Calculated properties

| compound | symmetry | system | functional | result |
|---|---|---|---|---|
| WCu₂O₄ | No. 2 | Fe_Cu, Wyckoff position 2i (0.22, 0.7, 0.4), at the chemical potential limit that most favours the defect | r2SCAN with HSE06 band edges | defect formation energy E^f for a mid-gap Fermi level 1.59 eV |
| MnSr₂O₃Cl | No. 129 | - | r2SCAN+U | magnetic moment 0.57 Bohr magnetons per atom |
| GaZnBa | No. 187 | - | DFT-r2SCAN | CIE L* 76; a* value 6; CIELAB b* 11; metric chroma C*ab 13 |
| BiAgS₂ | No. 166 | - | DFT-r2SCAN | mean energy of the longitudinal polar phonons 26 meV |